First-principles data

compound  symmetry  theory  result
Lu₃Cu₃SeS₅  P31m, trigonal  HSE06  unit cell volume (Z = 1) 244.7 Å³
CaNiSi  P4/nmm  PET-OMat-S (machine-learned potential)  volume of the conventional unit cell 112.5 Å³; number of atoms in the cell 6
A15 Ti₃Au  -  LDA  conventional cell volume (Z = 2) 124.2 Å³
Cs₂CdI₄ (cesium tetraiodocadmate)  Fd3̄m, cubic  r2SCAN+rVV10  unit cell volume 2990 Å³; number of formula units Z 8; volume per atom 53.39 Å³
Cr₆Co₃NiSi₂C₂  Pmm2, orthorhombic  r2SCAN  volume of the conventional unit cell (Z = 1) 156.2 Å³
KBaLaTi₂ReO₉  P3m1, trigonal  r2SCAN+U  unit cell volume (Z = 1) 186.0 Å³
Li₄S₃O  P3m1, trigonal  MACE-MPA-0 (machine-learned potential)  unit-cell volume (8 atoms) 116.2 Å³; volume per atom 14.52 Å³
LaFe₆Pd₂TlSb₂₄  Fd3̄, cubic  PBEsol  unit cell volume 6093 Å³; number of atoms in the cell 272
potassium selenide KSe₈  I4/mmm, tetragonal  HSE06  unit-cell volume 660.1 Å³; number of formula units Z 2; volume per atom 36.67 Å³
Eu-Mg-In compound Eu₄MgIn₃  R3̄m, rhombohedral  PET-OMat-S (machine-learned potential)  unit cell volume (hexagonal axes) 749.6 Å³; number of atoms in the cell 24; volume per atom 31.23 Å³
barium calcium tin selenide Ba₂CaSnSe₄  P2/m, monoclinic  PBEsol  conventional cell volume 243.4 Å³; number of atoms in the cell 8
Ti-Ta-Ru-Cu compound TiTaRuCu  P4mm, tetragonal  PET-OMat-S (machine-learned potential)  volume of the conventional unit cell (4 atoms) 60.10 Å³; volume per atom 15.02 Å³